Computed values

Task: estimate the r2SCAN+U+rVV10 result for CrNbO$_5$ (P2$_1$/c, #14).
Answer: cell volume V (Z = 4) 358.7 Å³ and volume per atom 12.81 Å³

Q: What does PET-MAD-S 1.6 (machine-learned potential) give for L10 CuAu?
A: The volume of the unit cell (2 atoms) is 29.23 Å³.

Task: estimate the r2SCAN+rVV10 result for ScRhP (Pnma).
Answer: conventional cell volume 179.6 Å³ and number of formula units Z 4

Q: What does PBE0 give for Ba (Im$\bar{3}$m, #229)?
A: The volume of the conventional unit cell (2 atoms) is 134.3 Å³.

Task: estimate the r2SCAN+U result for NaCuPd$_2$F$_8$ (C2/m, #12).
Answer: volume of the unit cell (Z = 2) 311.0 Å³

Q: What does rMS-RPBEl give for RhTi$_7$ (Fm$\bar{3}$m, #225)?
A: The volume of the conventional unit cell (Z = 4) is 534.5 Å³.

Q: What does DFT-PBEsol give for SrTaN$_2$ (R$\bar{3}$m, #166)?
A: The volume of the conventional unit cell (hexagonal axes) is 154.9 Å³ and the number of atoms in the cell is 12.

Q: What does PET-MAD-S 1.6+D3(BJ) (machine-learned potential) give for PtS$_2$ (P6$_3$mc, #186)?
A: The unit cell volume is 113.4 Å³ and the number of atoms in the cell is 6.